Computed values

We ran r2SCAN meta-GGA on AlB<sub>2</sub>Co<sub>5</sub>Ta<sub>2</sub> [P4/mbm] and found that its total magnetic moment per atom is 0.40 μB/atom. We ran r2SCAN meta-GGA on C<sub>6</sub>H<sub>8</sub>Cl<sub>3</sub>NO [P2<sub>1</sub>/c] and found that its r²SCAN bandgap excluding SOC is 3.83 eV. We ran DFT (PBEsol) on the (11-20) surface of HfZr2TiN4 [P-6m2] (6.2 Å film) and found that its N(E) within ~0.2 eV of E<sub>F</sub> is 0.620 states/eV per atom. We ran r2SCAN+D4 on neutral F in an interstitial position (F<sub>i</sub>) in CdO<sub>3</sub>Sr<sub>2</sub> [Immm] (30-atom simulation cell) and found that its total magnetic moment per cell is 1 μ_B and its maximum local spin moment is 0.404 μ_B. When Tl2Mn2InS6 [C2/m] is calculated with r2SCAN meta-GGA, the Mn-projected spin moment magnitude from a calculation with spin-orbit coupling is 3.50 μ_B and the net μ<sub>spin</sub> (SOC) is 6.99 μB per formula unit. We ran r2SCAN+D3(BJ) on AsHLi<sub>2</sub>S<sub>4</sub> [P1] (remark: doubtful: it includes the strain energy of another functional's geometry) and found that its E<sub>f</sub> is -0.70 eV/atom. We ran DFT (PBEsol) on Al<sub>3</sub>CoMo<sub>2</sub> [R-3m] and found that its E<sub>f</sub> is -0.32 eV/atom. We ran r2SCAN meta-GGA on a neutral Al-on-Zn antisite defect (AlZn) in AlZn [P4/nmm] (32-atom simulation cell) and found that its mean outward NN displacement Δr around the defect is 0.012 Å and its maximum change in position of a host atom is 0.026 Å. When Gd<sub>2</sub>H<sub>2</sub>KS<sub>2</sub> [P6<sub>3</sub>/mmc] is calculated with r2SCAN meta-GGA, the bulk modulus B is 53 GPa. We ran r2SCAN meta-GGA on Ge<sub>4</sub>Ni<sub>3</sub>PtY<sub>2</sub> [P-4m2] and found that its N(E<sub>F</sub>) is 0.42 per eV per atom. When AgTlInAlF6 [F-43m] is calculated with HSE06+BSE, the electron–hole binding energy of the lowest direct excitonic state is 1.506 eV and the energy of the lowest optically active exciton is 3.586 eV. We ran rVV10 on spinel cadmium chromium selenide [Fd-3m] and found that its spin contribution to the Cr magnetic moment is 2.83 μ_B. We ran r2SCAN meta-GGA on Sb<sub>2</sub>Sc<sub>6</sub>Se<sub>3</sub>Te [C2/m] and found that its Sc 3d projected DOS at the Fermi level (states/eV per Sc atom) is 0.84, its Sb 5s projected DOS at the Fermi level (states/eV per Sb atom) is 0.004, its Sb 5p projected DOS at the Fermi level (states/eV per Sb atom) is 0.092, its Te 5s projected DOS at the Fermi level (states/eV per Te atom) is 0.005, its Te 5p projected DOS at the Fermi level (states/eV per Te atom) is 0.067 and its Se 4p projected DOS at the Fermi level (states/eV per Se atom) is 0.040. When Mg<sub>2</sub>Ni<sub>2</sub>PdSc<sub>5</sub> [P4/mbm] is calculated with r2SCAN meta-GGA, the minimum Sc–Ni interatomic distance is 2.55 Å, the minimum Sc–Pd interatomic distance is 2.85 Å and the minimum Mg–Ni interatomic distance is 3.00 Å. We ran r2SCAN meta-GGA on B2 AlIr and found that its electron–phonon coupling constant λ is 0.09, its proportion of the total e-ph coupling strength λ carried by the three lowest-lying branches is 83 %, its superconducting T<sub>c</sub> is 0.00 K, its T<sub>c</sub>^aniso is 0.00 K, its phonon-enhanced Sommerfeld coefficient is 0.93 mJ/(K² mol of formula units) and its DOS at E<sub>F</sub> summed over both spin channels is 0.18 per eV per atom. We ran r2SCAN meta-GGA on BaCu<sub>2</sub>Ga [Pmmn] and found that its per-atom electron population of the occupied Ga(4p) states is 3.2 and its DOS-weighted average of E − E<sub>F</sub> over occupied Ga 4p states is -2.34 eV. When As<sub>2</sub>Au<sub>3</sub>Cu<sub>3</sub> [Fmmm] is calculated with optB88-vdW (remark: doubtful), the harmonic mean of the directional hole effective masses is 0.568 m_0. When cadmium gallate spinel is calculated with PET-OMat-S (machine-learned potential), the volume is 12.0 Å3/atom. We ran r2SCAN+U+rVV10 shifted to the HSE06 gap on MnZrF6·5H2O [C2] and found that its refractive index in the long-wavelength limit is 1.50, its high-frequency dielectric constant is 2.24, its RI at 589 nm is 1.50, its long-wavelength refractive-index anisotropy is 0.025, its Δn at 589 nm is 0.026 and its Abbe number is 77. When NbTaTi<sub>2</sub> [F-43m] is calculated with r2SCAN meta-GGA, the saturation magnetic polarisation J<sub>s</sub> is 0.30 T and the spin polarisation at the Fermi level is 29 %. When Co<sub>2</sub>Fe<sub>3</sub>V [C2/m] is calculated with r2SCAN meta-GGA, the N(E<sub>F</sub>) is 0.57 per eV per atom. We ran DFT-LDA on a neutral La vacancy (site 3 of 4) in La2BiO5 [C2] (32-atom cell) and found that its total magnetic moment per cell is 1 μ_B and its maximum local spin moment is 0.511 μ_B. We ran r2SCAN+rVV10 on C<sub>5</sub>H<sub>8</sub>N<sub>2</sub>O<sub>4</sub>S [P2<sub>1</sub>/c] and found that its EFG tensor eigenvalue V<sub>zz</sub> for S is 4.97 ×10²¹ V/m², its sulfur electric field gradient (EFG) asymmetry parameter is 0.35, its magnitude of the S quadrupole coupling constant is 8.34 MHz and its highest zero-field quadrupole resonance frequency of the S nuclei is 4.25 MHz. We ran DFT (PBEsol) on MgSe<sub>2</sub>Te<sub>2</sub>Zn<sub>3</sub> [P3m1] (P = 4 GPa) and found that its lowest optical phonon frequency at Γ (imaginary shown as negative) is 14.87 1/cm.